Within HSE, Tl₃NbO₄ [Imm2] is found to have a computed smallest direct gap of 3.68 eV.
Within HSE06+D3, BrCl [Cmcm] is found to have a computed smallest direct gap of 3.23 eV, a density of 3.30 g/cm³ and a decomposition energy (negative if stable) of 19 meV per atom.
Within HSE, Pd₅Br₂Cl₈ [C2/m] is found to have a computed smallest direct gap of 2.08 eV.
Within HSEsol, Cs₂CuInBr₆ [P4/mmm] is found to have a computed smallest direct gap of 0.68 eV, a density of 4.99 g/cm³ and a decomposition energy (negative if stable) of 67 meV per atom.
HgBr [I4/mmm] was studied in HSE, where its computed smallest direct gap equals 3.41 eV.